DFT-r2SCAN run on La2Pd3Au in Fmmm finished: energy above the convex hull = 63 meV atom⁻¹, E_coh per atom = 4.75 eV/atom, density of states at the Fermi energy = 0.48 per eV per atom, bare Sommerfeld coefficient = 6.72 mJ/(mol K²), ρ = 9.52 g cm⁻³, E_form (SOC) = -0.816 eV/atom
DFT-r2SCAN run on FePt5Ag2 in I4/mmm finished: energy above the convex hull = 41 meV atom⁻¹, E_coh per atom = 5.00 eV/atom, density of states at the Fermi energy = 0.48 per eV per atom, bare Sommerfeld coefficient = 9.04 mJ/(mol K²), ρ = 16.78 g cm⁻³, E_form (SOC) = -0.129 eV/atom
DFT-r2SCAN run on ScZr2Zn9 in R-3m finished: energy above the convex hull = 11 meV atom⁻¹, E_coh per atom = 2.71 eV/atom, density of states at the Fermi energy = 0.44 per eV per atom, bare Sommerfeld coefficient = 12.4 mJ/(mol K²), ρ = 7.02 g cm⁻³
r2SCAN+rVV10 run on Sc5Te4 in I4/m finished: energy above the convex hull = 68 meV atom⁻¹, E_coh per atom = 4.61 eV/atom, density of states at the Fermi energy = 0.69 per eV per atom, bare Sommerfeld coefficient = 14.58 mJ/(mol K²), ρ = 5.08 g cm⁻³, E_form (SOC) = -1.149 eV/atom
DFT-r2SCAN run on Sc5Mg2 in I4/mmm finished: energy above the convex hull = 29 meV atom⁻¹, E_coh per atom = 3.36 eV/atom, density of states at the Fermi energy = 0.45 per eV per atom, bare Sommerfeld coefficient = 7.35 mJ/(mol K²), ρ = 2.66 g cm⁻³
DFT-r2SCAN run on Sc4CoRu in P4/mmm finished: energy above the convex hull = 0.0 meV atom⁻¹, E_coh per atom = 4.89 eV/atom, density of states at the Fermi energy = 0.33 per eV per atom, bare Sommerfeld coefficient = 4.62 mJ/(mol K²), ρ = 4.81 g cm⁻³
DFT-r2SCAN run on LaMg6Ag in R-3m finished: energy above the convex hull = 84 meV atom⁻¹, E_coh per atom = 2.20 eV/atom, density of states at the Fermi energy = 0.48 per eV per atom, bare Sommerfeld coefficient = 9.04 mJ/(mol K²), ρ = 3.37 g cm⁻³
DFT-r2SCAN run on YScAgZn in F-43m finished: energy above the convex hull = 46 meV atom⁻¹, E_coh per atom = 3.44 eV/atom, density of states at the Fermi energy = 0.76 per eV per atom, bare Sommerfeld coefficient = 7.12 mJ/(mol K²), ρ = 5.97 g cm⁻³